When the oxygen vacancy (VO) in hexagonal BaCF₂O₃Zn (No. 176) (at the chemical potential limit most favorable to the defect) is calculated with r2SCAN with HSE06 band edges (remark: further charges may be stable), the ΔEf(q = +2) with the Fermi energy at the VBM is -3.50 eV, the ΔEf(q = +1) with the Fermi energy at the VBM is -0.48 eV, the ΔEf(q = 0) with the Fermi energy at the VBM is 2.04 eV, the ΔEf(q = -1) with the Fermi energy at the VBM is 8.10 eV and the ΔEf(q = -2) with the Fermi energy at the VBM is 14.82 eV.
When monoclinic ordered Sc₂P₀.₅As₀.₅Bi (No. 10) is calculated with hybrid DFT (HSE06) (remark: doubtful: it includes the strain energy of another functional's geometry), the formation energy per atom is -1.22 eV/atom.